Computed values

Compound & Space group & Method & Result \\
\hline
fcc Pt & - & PW91 & cell volume V (4 atoms) 62.82 Å³ \\
ZnCd3Te4 & Amm2 & GGA-PBEsol & unit cell volume 520.4 Å³; number of atoms in the cell 16 \\